First-principles data

We ran DFT-HSE06 on the Agᵢ defect in non-crystalline Sc₂O₃ (site-averaged) (remark: this method failed its lab check; a learned potential made the glass) and found that its effective correlation energy U (charge +2) is 0.03 eV, its effective correlation energy U (charge +1) is 3.29 eV and its effective correlation energy U (charge 0) is -0.45 eV.
When interstitial C in HfO2 (space group Pca21) is calculated with r2SCAN with HSE06 band edges, the transition level above valence band (+4/+2) is 2.44 eV, the transition level below conduction band (+4/+2) is 3.65 eV, the transition level above valence band (+2/+1) is 3.06 eV, the transition level below conduction band (+2/+1) is 3.02 eV, the transition level above valence band (+1/0) is 3.22 eV and the transition level below conduction band (+1/0) is 2.87 eV.
We ran DFT-PBEsol on orthorhombic ZnCdAt₄ (space group P222₁) (shear strain of +1.8% between the [010] and [001] directions) and found that its lowest optical phonon at the zone centre (negative if imaginary) is 17.12 cm⁻¹.
When the tetragonal CaCu₂O₄(110) surface (space group I4₁/a) is calculated with r2SCAN+U, the surface energy is 1.49 J/m².
We ran r2SCAN+rVV10 on monoclinic LiTl₂AcCl₆ (space group P2₁/c) and found that its computed band gap is 4.60 eV.
We ran DFT-r2SCAN on orthorhombic CoNiSi (space group Pnma) and found that its formation energy is -0.41 eV per atom.
When Na3PaO4 (space group P2/c) is calculated with r2SCAN+rVV10, the bulk modulus is 68 GPa.
We ran PET-OMat-S (machine-learned potential) on tetragonal In₃AlP₄ (space group I4̄2m) (using the In₃AlAs₄ cell parameters) and found that its lowest optical phonon at the zone centre (negative if imaginary) is 76.73 cm⁻¹.
We ran DD-RSH-CAM on the Vac_Se defect in orthorhombic BaB₂Se₄ (space group Cccm) (8k site at (0.25, 0.25, 0.14)) (remark: further charges may be stable) and found that its transition level above valence band (+2/+1) is 1.58 eV, its transition level below conduction band (+2/+1) is 1.45 eV, its transition level above valence band (+1/0) is 1.63 eV and its transition level below conduction band (+1/0) is 1.41 eV.
We ran DFT-HSE06 on orthorhombic In₄NAs₃ (space group Pmm2) (+0.75% equibiaxial strain in (001)) and found that its density of states within about 0.2 eV of the Fermi level is 0.014 states/eV per atom.
When monoclinic La₁₁Ni₄Ge₆ (space group C2/m) is calculated with DFT-r2SCAN, the mean interband ε2 from 800 to 2500 nm is 28.
We ran r2SCAN with HSE06 band edges on N on O's site in Hf3ZrO8 (space group P-1) (site 2i at 0.05 0.48 0.62) (remark: further charges may be stable) and found that its unpaired electrons (charge +3) is 0.00, its unpaired electrons (charge 0) is 1 and its unpaired electrons (charge -1) is 0.00.
We ran r2SCAN+U on trigonal K₃Cr(AsO₄)₂ (space group P3̄m1) and found that its nearest neighbours (As–O) is 1.64 Å, its nearest neighbours (Cr–O) is 2.00 Å and its nearest neighbours (K–O) is 2.53 Å.
When triclinic C₅H₁₂CuIN₂S (space group P1̄) is calculated with DFT-HSE06, the computed band gap is 4.27 eV.
We ran DFT-r2SCAN on monoclinic Ca₂HfTiN₄ (space group P2/m) and found that its bulk over shear modulus is 1.31, its longitudinal sound speed is 7.82 km/s, its transverse sound speed is 4.82 km/s, its mean sound speed is 5.31 km/s, its Debye temperature is 686 K and its minimum lattice thermal conductivity is 1.8 W/(m K).
We ran DFT-r2SCAN on AuCu3-type ScIn₃ and found that its formation energy is -0.40 eV per atom.